DFT results

InSb$_2$S$_4$F (C2/m, monoclinic), conduction electrons by HSE06 + SOC => Seebeck coefficient at room temperature and a carrier concentration of 1e+18 cm⁻³ -418 μV/K, Seebeck coefficient at room temperature and a carrier concentration of 1e+19 cm⁻³ -227 μV/K, Seebeck coefficient at room temperature and a carrier concentration of 1e+20 cm⁻³ -78 μV/K, Seebeck coefficient at room temperature and a carrier concentration of 1e+21 cm⁻³ -36 μV/K
tetragonal CsAuCl3 perovskite (I4/mmm), holes by r²SCAN + SOC (remark: The undoped crystal's own electrons and holes change the coefficient by 10 μV/K or more up to 10¹⁸ per cm³ at 600 K and up to 10¹⁹ at 900 K, and the second set's often at heavier doping and lower temperature too. Those values, of which some even have their sign reversed, hang on the gap, and on giving electrons and holes the same relaxation time. r2SCAN usually makes a gap too narrow. HSE06 gives these bands a gap of 0.94 eV) => Seebeck coefficient at room temperature and a carrier concentration of 1e+18 cm⁻³ 484 μV/K, Seebeck coefficient at room temperature and a carrier concentration of 1e+19 cm⁻³ 289 μV/K, Seebeck coefficient at room temperature and a carrier concentration of 1e+20 cm⁻³ 123 μV/K, Seebeck coefficient at room temperature and a carrier concentration of 1e+21 cm⁻³ 32 μV/K